First-principles data

monoclinic La2MoO6 in C2/c was studied in DFT (r2SCAN), where its modulus of rigidity (G) equals 47.2 GPa, its elastic modulus equals 122 GPa, its Poisson ratio (ν) equals 0.29, its calculated density equals 5.87 g/cm³, its inverse volume compressibility equals 95.2 GPa and its A_U equals 0.23.